tetragonal Na<sub>2</sub>ZnS<sub>2</sub> (#122)
functional: r²SCAN+rVV10
magnetic moment: 0.00 μB per formula unit

Mo2VReS8 (P-6m2)
functional: r²SCAN+rVV10
remark: another spin order may be lower
magnetic moment: 1.59 μB per formula unit

KRhI4 (P2/c)
functional: r²SCAN+rVV10
magnetic moment: 0.00 μB per formula unit

Zr15Zn2AlSb2 (R-3m)
functional: r²SCAN+rVV10
magnetic moment: 0.00 μB per formula unit

monoclinic Rh<sub>2</sub>SnAs (#14)
functional: r²SCAN+rVV10
magnetic moment: 0.00 μB per formula unit

tetragonal VNi<sub>2</sub>Ge (#139)
functional: DFT-LDA
remark: another spin order may be lower
magnetic moment: 0.74 μB per formula unit

CaTiAsCl (Pmm2)
functional: DFT (PBEsol)
remark: doubtful; another spin order may be lower
magnetic moment: 1.93 μB per formula unit

hexagonal KPt<sub>2</sub>Au<sub>3</sub> (#191)
functional: r2SCAN meta-GGA
magnetic moment: 0.00 μB per formula unit